Calculated properties

Q: What does DFT-r2SCAN give for a-Mo60Si40 (remark: a learned potential made the glass; this method failed its lab check)?
A: The total thermal conductivity (600 K) is 9.40 W/(m K).

Q: What does DFT-r2SCAN give for Bi2IO4Sm (P4/mmm)?
A: The electrons per atom (filled shells, Sm 5d) is 1.1, the band centre from the valence band top (filled shells, Sm 5d) is -3.18 eV, the electrons per atom (filled shells, Bi 6s) is 1.7, the band centre from the valence band top (filled shells, Bi 6s) is -8.67 eV, the electrons per atom (filled shells, Bi 6p) is 1.5 and the band centre from the valence band top (filled shells, Bi 6p) is -3.65 eV.